{"compound": "ordered Ca3BiAs0.5P0.5", "space_group": "P21/c, No. 14", "system": "Bi-on-As antisite (Bi_As)", "method": "HSE06", "remark": "further charges may be stable", "(+2/0) thermodynamic transition level above the valence band edge [eV]": 0.06, "(+2/0) thermodynamic transition level below the conduction band edge [eV]": 1.31}